DFT results

compound & space group & functional & states at the Fermi level [per eV per atom] \\
\hline
Co2Rh4Ir5 & C2/m & DFT-r2SCAN & 1.06 \\
Ta$_2$VB$_4$ & Immm & DFT-r2SCAN & 0.34 \\
AgAu6Ge & P4/mmm & DFT-r2SCAN & 0.31 \\
CaRh$_2$GaP & I4mm & DFT-r2SCAN & 0.27 \\